DFT results

PBE+U predicts that Ba2Mn6O15Sr (C2/m) (remark: another spin order may be lower) has a magnetic moment of 18.0 μB/formula unit.